* Fe3Ni2 [#164]: PBEsol cell volume V (5 atoms) 61.38 Å³
* SeO2 [#135]: RPBE cell volume V (Z = 8) 486.5 Å³
* Ta2N [#162]: LDA cell volume V 116.4 Å³, number of atoms in the cell 9
* Pd2NiGa [#25]: LDA cell volume V 52.27 Å³, number of atoms in the cell 4
* PdPt5GeSi5 [#6]: PET-OMat-S (machine-learned potential) cell volume V 181.9 Å³, number of formula units Z 1, volume per atom 15.16 Å³
* Co3Ni3Cu [#8]: EAM (force field) cell volume V (14 atoms) 155.8 Å³
* Mn5O8 [#148]: HSE06 cell volume V (hexagonal axes, Z = 9) 1234 Å³
* NbSn2S3Se3 [P3m1]: PBE+D3(BJ) cell volume V (Z = 1) 200.5 Å³